Computed values

LiPt2In4 (P4/mmm) | DFT (r2SCAN) | cell volume: 135.7 Å³ | number of atoms in the cell: 7 | volume per atom: 19.39 Å³
ReSSe (P3m1) | optB88-vdW | volume of the conventional unit cell: 232.9 Å³ | number of atoms in the cell: 12
MnCoNi6 (P4/mmm) | DFT-PBEsol | unit-cell volume: 85.07 Å³ | number of atoms in the cell: 8
SnSi2O6 (C222) | DFT (r2SCAN) | volume of the unit cell (Z = 2): 291.0 Å³ | volume per atom: 16.17 Å³
NaBaAgSnTeS3 (P1) | DFT-PBEsol | unit-cell volume (Z = 1): 214.2 Å³
CaSn4Te5 (I4/mmm) | optB86b-vdW | cell volume (Z = 2): 644.0 Å³
BeCdGe2P4 (I-4) | hybrid DFT (HSE06) | cell volume V (16 atoms): 317.6 Å³
MnV2O7 (C2/m) | r²SCAN+U | cell volume V: 262.2 Å³ | number of atoms in the cell: 20
Sr2Dy2CuAuTe6 (P21/m) | r²SCAN+rVV10 | conventional cell volume (Z = 2): 712.3 Å³
Mg2RhAl3 (R-3m) | SevenNet-l3i5 (machine-learned potential) | volume of the unit cell (hexagonal axes): 306.2 Å³ | number of formula units Z: 3 | volume per atom: 17.01 Å³
SrGeH6 (R-3m) | PET-MAD-S 1.6 (machine-learned potential) | unit-cell volume (hexagonal axes): 252.1 Å³ | number of formula units Z: 3
LiBaScSb2 (I-4m2) | MACE-MPA-0 (machine-learned potential) | conventional cell volume (10 atoms): 303.6 Å³ | volume per atom: 30.36 Å³